formula	space group	method	optical reflectivity R at 450 nm [%]	optical reflectivity R at 550 nm [%]	optical reflectivity R at 633 nm [%]	optical reflectivity R at 650 nm [%]
SnAuNa	Pnma	r2SCAN	58	61	60	59
RuNiCaB2	I-4m2	r2SCAN	37	44	46	46
Pt9Cu2Ag	P4/mmm	r2SCAN	68	73	74	74
RhRuBaAs2	I-4m2	r2SCAN	40	41	48	48
Zn3La2Sr	P4/mmm	r2SCAN	60	61	59	60
EuCu2	Imma	r2SCAN	51	59	61	61
Sn3NiCo2Sc3	P-62m	r2SCAN	49	54	53	52
Rh3NdC	Pm-3m	r2SCAN	52	54	49	49